Computed values

According to r²SCAN, Al₂GeO₅ (Cmcm) has a unit cell volume (32 atoms) of 315.2 Å³ and a volume per atom of 9.850 Å³.

According to GGA-PBE, D03 triiron aluminide has a unit cell volume of 190.9 Å³ and a number of formula units Z of 4.